Computed values

alpha-Pt$_{2}$Si, +0.5% biaxial strain in the (001) plane by DFT-PBEsol -> calculated band gap 0.00 eV
KCuP [P6$_{3}$/mmc, #194] by DFT-r2SCAN -> volume 22.6 Å³/atom